Simulation summary

At the HISS level, CaCdZnTe2Se (C2) shows a calculated band-gap energy of 2.32 eV.
According to PBEsol+D3(BJ), zinc metaborate (I4/m) has a calculated band-gap energy of 3.62 eV.
At the hybrid DFT (HSE06) level, AgPuCl6 (R-3) shows a calculated band-gap energy of 1.00 eV.
At the hybrid DFT (HSE06) level, ZnN6O14 (Fdd2) shows a calculated band-gap energy of 3.10 eV.
According to hybrid DFT (HSE06), LuWN3 (P2_1/m) has a calculated band-gap energy of 2.14 eV.
According to hybrid DFT (HSE06), ordered CdSe0.2S0.8 (I4/m) has a calculated band-gap energy of 0.99 eV.
At the hybrid DFT (HSE06) level, Ba4InTaO8 (Cmmm) shows a calculated band-gap energy of 4.87 eV.
At the r2SCAN+rVV10 level, SrAu3Zn2 (P6/mmm) shows a calculated band-gap energy of 0.00 eV.
According to DFT-PBEsol, In4BN2As3 (Cm) has a calculated band-gap energy of 0.00 eV.
According to hybrid DFT (HSE06), Na2Ni2B12O21 (C2/c) has a calculated band-gap energy of 5.44 eV.
In experiments on K2EuGeSe5 (P21/c), the band gap is 1.84 eV (monoclinic). According to PBE0, K2EuGeSe5 (P2_1/c) has a calculated band-gap energy of 2.58 eV.
At the LAK level, Li2MoO4 (R-3) shows a calculated band-gap energy of 4.82 eV.